Simulation summary

At the rVV10 level, YAuTe$_2$ (space group R3m, rhombohedral) shows a unit cell volume (hexagonal axes) of 413.1 Å³ and a number of formula units Z of 3.
According to SevenNet-l3i5 (machine-learned potential), Ga$_3$Ba$_7$O$_2$ (space group Cmmm, orthorhombic) has a unit cell volume (24 atoms) of 793.6 Å³ and a volume per atom of 33.07 Å³.
At the r²SCAN level, MoPt2-type Pt$_2$W shows a unit cell volume of 90.90 Å³ and a number of atoms in the cell of 6.
At the r²SCAN level, CuPd$_{12}$Sc$_3$ (space group P4/mmm, tetragonal) shows a unit cell volume (Z = 1) of 245.3 Å³ and a volume per atom of 15.33 Å³.
At the HISS level, BiSnCu (space group R-3m, rhombohedral) (remark: doubtful: it relaxed to a cell whose proportions differ from the given one's by over 8%) shows a unit cell volume (hexagonal axes) of 443.3 Å³ and a number of atoms in the cell of 18.
At the r2SCAN+rVV10 level, Mo$_2$Pt$_2$SeTe$_7$ (space group Pm, monoclinic) shows a unit cell volume of 309.5 Å³ and a number of formula units Z of 1.
According to r2SCAN+rVV10, Na3Ga3SiSe8 (space group P4/nbm) has a unit cell volume of 726.0 Å³ and a number of formula units Z of 2.
At the r2SCAN+rVV10 level, NiFeCaSi$_2$ (space group I-4m2, tetragonal) shows a unit cell volume of 148.4 Å³, a number of formula units Z of 2 and a volume per atom of 14.84 Å³.
At the PBEsol+D3 level, ZnBi2Te (space group R3m) shows a unit cell volume (hexagonal axes, Z = 3) of 383.3 Å³ and a volume per atom of 31.94 Å³.
According to r²SCAN, Ga4P3Sb (space group P3m1) has a unit cell volume of 178.0 Å³ and a number of formula units Z of 1.
According to rev-vdW-DF2, MoCu$_2$Se$_4$ (space group Ama2, orthorhombic) has a unit cell volume (28 atoms) of 552.3 Å³.
At the r²SCAN level, fluorite zirconium dioxide shows a unit cell volume (Z = 4) of 131.8 Å³.
At the GFN1-xTB (tight binding) level, SiGe (space group Cm, monoclinic) shows a unit cell volume (24 atoms) of 555.2 Å³ and a volume per atom of 23.13 Å³.
According to r²SCAN, CoZrF6 (space group I4/m) has a unit cell volume (Z = 2) of 253.9 Å³ and a volume per atom of 15.87 Å³.
At the GGA-PBE level, AlCuAg (space group R3m, rhombohedral) shows a unit cell volume (hexagonal axes, Z = 3) of 136.9 Å³.
According to PET-OMAD-S (machine-learned potential), LaKSe$_2$ (space group P-3m1, trigonal) has a unit cell volume (Z = 1) of 127.6 Å³.
At the GGA-PBE level, CsCaH$_3$ (cesium calcium hydride) (space group Pm-3m, cubic) shows a unit cell volume (Z = 1) of 98.81 Å³.
According to GGA-PBEsol, B1 yttrium arsenide has a unit cell volume of 189.9 Å³ and a number of formula units Z of 4.
According to r²SCAN, Ga2BP3 (space group Cmc21) has a unit cell volume of 406.8 Å³ and a number of formula units Z of 4.
According to r²SCAN, In$_3$Ge$_2$ (space group R-3m, rhombohedral) has a unit cell volume (hexagonal axes, 30 atoms) of 796.5 Å³.
At the PBE+D3(BJ) level, Pt$_3$TiS$_6$Se$_2$ (space group P3m1, trigonal) shows a unit cell volume (Z = 1) of 222.0 Å³ and a volume per atom of 18.50 Å³.
At the PW91 level, fluorite-type silica (space group Fm-3m, cubic) shows a unit cell volume of 95.70 Å³ and a number of atoms in the cell of 12.
According to HSE, cubic strontium fluoride (space group Fm-3m, cubic) has a unit cell volume of 196.2 Å³ and a number of formula units Z of 4.
At the r²SCAN level, Cu$_2$CaO$_4$ (space group I4$_1$/a, tetragonal) shows a unit cell volume (28 atoms) of 305.8 Å³.
At the r²SCAN level, Pd$_2$LaSi (space group Cmcm, orthorhombic) shows a unit cell volume (16 atoms) of 312.2 Å³ and a volume per atom of 19.51 Å³.
At the r²SCAN level, Be$_4$P$_6$N$_{12}$S (space group Cm, monoclinic) shows a unit cell volume (46 atoms) of 470.1 Å³.
According to rev-vdW-DF2, InAl3P4 (space group Pmm2) has a unit cell volume of 174.8 Å³ and a number of atoms in the cell of 8.
At the PET-OMat-S (machine-learned potential) level, NiYSi$_3$ (space group Cmmm, orthorhombic) shows a unit cell volume (20 atoms) of 327.6 Å³ and a volume per atom of 16.38 Å³.
At the GGA-PBEsol level, Bi$_3$Sc$_4$S (space group Cmmm, orthorhombic) shows a unit cell volume of 381.4 Å³ and a number of atoms in the cell of 16.
At the r²SCAN level, In$_6$N$_3$P$_2$As (space group P3m1, trigonal) shows a unit cell volume (Z = 1) of 248.6 Å³.
According to r²SCAN, Ni$_3$Mn$_3$SbAs$_2$ (space group P3m1, trigonal) has a unit cell volume of 139.3 Å³ and a number of formula units Z of 1.
At the r²SCAN level, Cu$_3$Ni$_4$V (space group I4/mmm, tetragonal) shows a unit cell volume of 176.8 Å³ and a number of atoms in the cell of 16.